Computed values

1. orthorhombic NiCuZn (space group Imm2): PBEsol calculated density 9.05 g/cm³, N(E_F) 0.40 per eV per atom
2. tetragonal GdCuSb2 (space group P4/nmm): r2SCAN calculated density 8.33 g/cm³, decomposition energy ΔE_d (compound minus competing phases) -7 meV per atom, E_coh 3.95 eV per atom, N(E_F) 0.31 per eV per atom
3. orthorhombic Ni3Bi2S2 (space group Cmcm), no spin: r2SCAN calculated density 8.53 g/cm³, E_coh 3.79 eV per atom, N(E_F) 0.33 per eV per atom; vs measured: Ni3Bi2S2 (parkerite, Pmc21): density 8.4 g/cm³
4. orthorhombic CrVS4 (space group Cmmm): PBE calculated density 3.613 g/cm³, mean nearest-neighbor separation 2.315 Å, a-axis length 7.892 Å, b 7.967 Å, c-axis length 3.380 Å, average nearest-neighbor distance at the 6-coordinate V site 2.344 Å
5. Cs3Fe8As8 (space group P4/mmm): r2SCAN calculated density 4.99 g/cm³, decomposition energy ΔE_d (compound minus competing phases) 29 meV per atom, E_coh 3.59 eV per atom, N(E_F) 0.18 per eV per atom
6. tetragonal Cu5Ta2S8 (space group I-42m): r2SCAN+rVV10 calculated density 4.98 g/cm³, decomposition energy ΔE_d (compound minus competing phases) 44 meV per atom, E_coh 4.80 eV per atom, N(E_F) 0.49 per eV per atom
7. tetragonal VSiO4 (space group I41/amd): r2SCAN calculated density 4.15 g/cm³, decomposition energy ΔE_d (compound minus competing phases) 239 meV per atom, E_coh 6.03 eV per atom
8. trigonal Ga3Ni2 (space group P-3m1): PBEsol calculated density 8.034 g/cm³, mean nearest-neighbor separation 2.416 Å, a-axis length 4.010 Å, c-axis length 4.848 Å, first-shell ⟨d⟩ at the Ga site 2.605 Å; vs measured: a = 4.06, c = 4.9 Å (D5_13 type)
9. orthorhombic BaRu5P3 (space group Cmcm): PBE calculated density 8.25 g/cm³, decomposition energy ΔE_d (compound minus competing phases) 202 meV per atom, E_coh 5.59 eV per atom, N(E_F) 0.78 per eV per atom
10. hexagonal Ti5CuIn3 (space group P63/mcm): PBE calculated density 6.51 g/cm³, E_coh 4.17 eV per atom, N(E_F) 1.25 per eV per atom
11. SrGe3Br6 (space group Cc): r2SCAN+rVV10 calculated density 4.04 g/cm³, decomposition energy ΔE_d (compound minus competing phases) 57 meV per atom, E_coh 3.31 eV per atom
12. low-cristobalite aluminum phosphate (space group C2221): r2SCAN calculated density 2.30 g/cm³, decomposition energy ΔE_d (compound minus competing phases) 7 meV per atom, E_coh 5.91 eV per atom; vs measured: density 2.28 g/cm³ (orthorhombic (pseudotetragonal), calculated from X-ray cell)